DFT results

- Pt₂Ca₂Ge (Immm, No. 71): GGA-PBE energy of formation -0.92 eV/atom
- Hg₄Ca₃Te (R3̄m, No. 166): r²SCAN energy of formation -0.83 eV/atom